Compound  Space group  System  Method  Remark  Formation enthalpy [eV per atom]
In$_3$B$_2$PAs$_4$  Imm2  -  mBEEF  doubtful: it includes the strain energy of another functional's geometry  0.08
CoUO4  Imma  -  r2SCAN+U  -  -2.56
CeCo₄B₄  #137  -  r2SCAN meta-GGA  -  -0.39
Sc$_3$HfO  Cm  -  MACE-MPA-0 (machine-learned potential)  -  -1.23
ZrTiSe$_3$Te  Cm  -  r2SCAN+rVV10  -  -1.30
KHgRuCl$_6$  P312  -  r2SCAN+rVV10  -  -1.14
Ca2CoNi3P4  P-4m2  -  GGA-PBEsol  -  -0.88
cadmium(II) bromide (CdBr$_2$)  -  ultrathin sheet  rev-vdW-DF2  -  -1.03
Cs2MgSnS4  I-42m  -  r2SCAN meta-GGA  -  -1.22
Sn$_2$GeTe$_3$  P-3m1  -  r2SCAN+rVV10  -  -0.19
Ti$_5$CuIn$_4$  P4/mmm  -  r2SCAN meta-GGA  -  -0.22
TiMnC  P-62m  -  r2SCAN meta-GGA  -  -0.42
Mg$_3$Zn$_3$S$_4$Se$_2$  P3m1  -  PET-MAD-S 1.6 (machine-learned potential)  -  -1.26
BaLa3Pd  Pm-3m  -  HSE06 hybrid DFT  doubtful: it includes the strain energy of another functional's geometry  -0.21
EuAuSb  P6$_3$/mmc  -  RPBE  -  -0.86
Cs$_3$NpPu$_3$Te$_8$  R-3m  -  r2SCAN+rVV10  -  -1.38